First-principles data

DFT (r2SCAN) predicts that orthorhombic niobium dioxide (NbO2) (Pbca) has a cell volume V (Z = 8) of 262.3 Å³.

AM05 gives cubic aluminum nitride (F-43m) a cell volume V of 83.82 Å³ and a number of atoms in the cell of 8.

MACE-MPA-0 (machine-learned potential) gives monoclinic BFeNi (Cm) a cell volume of 214.5 Å³ and a number of formula units Z of 8.

DFT (r2SCAN) predicts that hexagonal C3Eu4I3LiN6 (P63/mmc) has a volume of the conventional unit cell (Z = 2) of 670.8 Å³.

revPBE0+SOC predicts that Cd5S3SeTe (Imm2) has a unit cell volume (20 atoms) of 569.7 Å³.

DFT (PBEsol) gives orthorhombic Al3Au2GaHf2 (Fmmm) a unit cell volume (32 atoms) of 537.8 Å³.

SG4 gives tetragonal GeIn4Sb2Te (I-42m) a cell volume V (16 atoms) of 533.7 Å³.

DFT (r2SCAN) predicts that tetragonal molybdenum monoboride (MoB) (I41/amd) has a unit cell volume of 164.6 Å³, a number of formula units Z of 8 and a volume per atom of 10.29 Å³.

MACE-MPA-0 (machine-learned potential) predicts that hexagonal AlCu6Rh (P-6m2) has a unit cell volume of 100.6 Å³ and a number of atoms in the cell of 8.

DFT (r2SCAN) predicts that hexagonal strontium hydride fluoride (SrHF) (P-62m) has a volume of the unit cell (9 atoms) of 126.8 Å³ and a volume per atom of 14.09 Å³.

DFT (r2SCAN) predicts that tetragonal NPtScTi2 (I4/mcm) has a unit-cell volume of 288.8 Å³ and a number of atoms in the cell of 20.

DFT (PBE) gives HfZr2VN4 (Pmm2) a conventional cell volume of 90.89 Å³ and a number of formula units Z of 1.

DFT (PBEsol) predicts that La2MnNiO6 (P21/c) has a unit cell volume of 225.9 Å³ and a number of atoms in the cell of 20.

DFT (r2SCAN) gives monoclinic Ba2GeSe4 (P21/m) a cell volume (14 atoms) of 441.4 Å³.

DFT (r2SCAN) predicts that Pt3CuB (P3m1) has a conventional cell volume (Z = 1) of 65.65 Å³.

DFT (r2SCAN) gives orthorhombic YF3 (Pnma) a unit cell volume of 191.5 Å³ and a number of atoms in the cell of 16.

DFT (r2SCAN) gives monoclinic NiPtTe10 (C2/m) a cell volume (Z = 2) of 708.3 Å³ and a volume per atom of 29.51 Å³.

MACE-MPA-0 (machine-learned potential) predicts that cubic barium zirconate has a unit-cell volume (5 atoms) of 77.11 Å³ and a volume per atom of 15.42 Å³.

DFT (r2SCAN) predicts that tetragonal Cd2InNaSe4 (I-42m) has a cell volume (16 atoms) of 474.3 Å³.

HSE12s predicts that rhombohedral Ga4Pd2Sc (R-3m) has a unit cell volume (hexagonal axes) of 352.0 Å³ and a number of formula units Z of 3.

hybrid DFT (HSE06) gives tetragonal Mg3S4Sn (P4/mmm) a volume of the unit cell (8 atoms) of 156.9 Å³ and a volume per atom of 19.62 Å³.

r²SCAN+U predicts that LiNi2FeO4 (P2/m) has a unit cell volume of 71.76 Å³ and a number of formula units Z of 1.

MACE-MPA-0 (machine-learned potential) gives ScBiO2Se (Cmcm) a unit-cell volume (20 atoms) of 347.2 Å³.

DFT (PBEsol) predicts that trigonal AlAs5N3P3 (P3m1) has a cell volume V of 228.7 Å³ and a number of atoms in the cell of 12.

OFR2 gives zinc-blende mercury selenide a unit-cell volume of 233.1 Å³, a number of formula units Z of 4 and a volume per atom of 29.14 Å³.

LAK predicts that simple cubic antimony has a cell volume V (1 atom) of 31.72 Å³ and a volume per atom of 31.72 Å³.

vdW-DF2 gives SnSiGe2 (R3m) a volume of the conventional unit cell (hexagonal axes) of 345.0 Å³ and a number of atoms in the cell of 12.

hybrid DFT (HSE06) gives trigonal diniobium carbide (Nb2C) (P-3m1) a unit cell volume (Z = 1) of 41.70 Å³.

r²SCAN+D3(BJ) gives trigonal Sc2Si (P-3m1) a cell volume V of 73.30 Å³ and a number of formula units Z of 1.

DFT (r2SCAN) gives cubic Co8Mn3Si5 (Pm-3m) a unit-cell volume (16 atoms) of 173.0 Å³.

r²SCAN+U gives triclinic Al2Fe2HfMgO12V2 (P1) a unit cell volume of 201.4 Å³ and a number of formula units Z of 1.

DFT (r2SCAN) gives klockmannite copper(II) selenide a unit cell volume (12 atoms) of 238.6 Å³.